Simulation summary

compound & space group & method & atomic volume [Å^3/atom] \\
\hline
Ca₂I₃Br & P3̄m1 & r2SCAN+rVV10 & 39 \\